Ag3La4Pd (space group P4/mmm, No. 123) by r²SCAN+rVV10 => volume of the unit cell 211.8 Å³, number of formula units Z 1, volume per atom 26.48 Å³
LaOH (space group Fddd) by optB88-vdW => volume of the conventional unit cell 845.5 Å³, number of atoms in the cell 48
NaNbO3 (space group Amm2, No. 38) by MACE-MPA-0+D3(BJ) (machine-learned potential) => conventional cell volume (10 atoms) 128.6 Å³
O47Sb16SeW8 (space group P1, No. 1) by r²SCANh => volume of the unit cell (Z = 1) 1053 Å³
AlBaBr6 (space group Fm-3m, No. 225) by LDA => volume of the conventional unit cell 1346 Å³, number of formula units Z 4
Ba2LuTaO6 (space group Fm-3m) by PBEsol => conventional cell volume 580.7 Å³, number of formula units Z 4
SrLiSbTe3 (space group P21/m) by r2SCAN => cell volume 388.2 Å³, number of atoms in the cell 12
HNa2PZn (space group P21/m, No. 11) by PET-MAD-S 1.6 (machine-learned potential) => unit cell volume 169.2 Å³, number of formula units Z 2